First-principles data

Compound  Symmetry  System  Method  Remark  Result
HfO2  Pca21  Cr on Hf's site  r2SCAN with HSE06 band edges  -  transition level ε(2−/−) measured from the VBM 4.43 eV; transition level ε(2−/−) measured down from the CBM 1.65 eV; transition level ε(4−/2−) measured from the VBM 5.81 eV; transition level ε(4−/2−) measured down from the CBM 0.27 eV
hexagonal BaAl2O4  P63, #173  Al 2p core electrons, reference: aluminium, in space group 225  DFT-r2SCAN  -  core-level binding energy referenced to the VBM 71.08 eV; binding energy shift ΔE_B -1.62 eV; initial-state core-level shift -4.27 eV; final-state contribution to the core-level shift 2.65 eV
rhombohedral Sc2(CN2)3  R-3c, #167  N vacancy (VN), in equilibrium with the phases into which the crystal would decompose  r2SCAN with HSE06 band edges  further charges may be stable  formation energy at the VBM for charge state +1 -0.40 eV; formation energy at the VBM for charge state 0 3.12 eV; formation energy at the VBM for charge state -1 7.01 eV
trigonal Cd4TaNbO9  P3c1, #158  -  BEEF-vdW  doubtful: it includes the strain energy of another functional's geometry  ΔH_f -1.92 eV/atom
LaIrZnAl  R3m  -  DFT-r2SCAN  -  electron occupation of the 3d subshell per zinc atom 9.9; centroid of the occupied Zn 3d PDOS (E_F = 0) -7.48 eV; electron occupation of the 3p subshell per aluminum atom 2.4; centroid of the occupied Al 3p PDOS (E_F = 0) -3.01 eV
Ca2Cu4GaSi3  P-4m2  -  DFT-r2SCAN  -  electron occupation of the 3p subshell per silicon atom 3.5; centroid of the occupied Si 3p PDOS (E_F = 0) -3.00 eV
triclinic ZnCo(PO4)(OH)  P-1, #2  -  r2SCAN+U and HSE06  -  high-frequency dielectric constant 2.69; lattice contribution to the permittivity ε_latt 3.49; n 1.64; n_max − n_min 0.039; normal-incidence reflectance below the band gap 0.059; electronic contribution to the polarizability 9.15 Å³ per formula unit
Ibam Ba2ZnSb2(010) on P3221 SiO2(01-11)  -  -  r2SCAN+rVV10 with HSE06 band edges  -  barrier height for holes going from Ba2ZnSb2 to SiO2 3.86 eV; barrier height for electrons going from SiO2 to Ba2ZnSb2 -3.39 eV
La4FeIn  Immm  -  DFT-r2SCAN  -  ΔH_f -0.18 eV/atom
Al2O3–largely disordered Ca3Nb interface, interfacial oxygen 4.5 nm⁻²  -  -  r2SCAN with HSE06 band edges  a learned potential made the glass; doubtful  p-type Schottky barrier height 5.316 eV
orthorhombic ordered Cs0.5Na0.5C  Pbcm, #57  -  DFT-r2SCAN  -  VB1–VB2 splitting 0.00 eV
KNiF3(110) (Pm-3m) on a GaAs(110) (F-43m) substrate, fit 2  -  -  r2SCAN+rVV10 with HSE06 band edges  -  barrier height for holes going from KNiF3 to GaAs -4.24 eV; barrier height for electrons going from GaAs to KNiF3 0.697 eV
triclinic AuSnF6  P-1, #2  119Sn Mössbauer resonance  r2SCAN+rVV10  -  Sn IS vs. CaSnO3 or SnO2 -0.19 mm/s; ΔE_Q(Sn) 1.19 mm/s; principal component of the electric field gradient at the tin site -14.3 ×10²¹ V/m²; η of the EFG at Sn 0.05
tetragonal Sr4Bi2O  I4mm, #107  -  r2SCAN+rVV10  -  ΔH_f -1.74 eV/atom
orthorhombic Sc5Hf5Ge6  Amm2, #38  -  r2SCAN+rVV10  -  crystal density 8.48 g/cc; energy above the lowest-energy combination of other phases 24 meV per atom; E_coh 5.76 eV/atom; DOS at E_F 0.39 per eV per atom
monoclinic Co4Ni8Cu  C2/m, #12  -  DFT-r2SCAN  -  partial DOS of Co 3d states at E_F per eV and Co atom 0.99; partial DOS of Ni 3d states at E_F per eV and Ni atom 0.79; partial DOS of Cu 3d states at E_F per eV and Cu atom 0.16
orthorhombic Ca3VN3  Cmcm, #63  -  DFT-r2SCAN  -  crystal density 3.20 g/cc; energy above the lowest-energy combination of other phases -38 meV per atom; E_coh 4.88 eV/atom
monoclinic Sr8Mg2Ga  C2/m, #12  -  DFT-r2SCAN  -  Fermi-level density of states 0.68 per eV per atom
tetragonal Ba2SrCaAg  P4/mmm, #123  -  DFT-r2SCAN  -  average volume of barium atoms by Bader partitioning 42.9 Å³; average volume of strontium atoms by Bader partitioning 74.1 Å³; average volume of calcium atoms by Bader partitioning 40.5 Å³; average volume of silver atoms by Bader partitioning 58.3 Å³
half-Heusler TiCoSn  -  -  r2SCAN+D4  -  ΔH_f -0.29 eV/atom
orthorhombic Sr2Ag3Zn  Fmmm, #69  -  DFT-r2SCAN  -  reflectance at 450 nm 67 %; reflectance at 550 nm 67 %; reflectance at 633 nm 63 %; reflectance at 650 nm 63 %
hexagonal La3CuGeS7  P63, #173  Cu vacancy (VCu), in the growth that favours it most  r2SCAN with HSE06 band edges  -  formation energy (E_F = E_g/2) -0.12 eV
orthorhombic Sr8Bi2Sb3  Cmmm, #65  -  r2SCAN+rVV10  -  unscreened plasma frequency 1.49 eV; root-mean-square Fermi velocity 3.68 ×10⁵ m/s; λ × ρ_0 87.3 ×10⁻¹⁶ Ω m²; lowest plasma frequency ω_p 1.38 eV; maximum Drude plasma frequency 1.57 eV; ρλ along the most favorable axis 76.1 ×10⁻¹⁶ Ω m²
monoclinic Sr4U2O9  P21/c, #14  -  r2SCAN+U  -  OH adsorption free energy -0.66 eV; OER overpotential 1.56 V; ΔG(OH* → O*) 0.56 eV; abs(ΔG_O* − ΔG_OH* − 1.6 eV) 1.04 eV